We ran TASK on Ca2ZnN2 (I4/mmm) and found that its calculated difference between the minimum direct gap and the fundamental gap with the TASK functional is 0.48 eV.